Computed values

r2SCAN gives CoRu$_{3}$Ga$_{4}$ (#123) a mean Bader basin volume (Co) of 12.3 Å³, a mean Bader basin volume (Ru) of 16.1 Å³ and a mean Bader basin volume (Ga) of 11.0 Å³. r2SCAN gives RaAg$_{4}$S$_{3}$ (#63) a nearest neighbours (Ag–S) of 2.49 Å and a nearest neighbours (Ra–S) of 3.32 Å.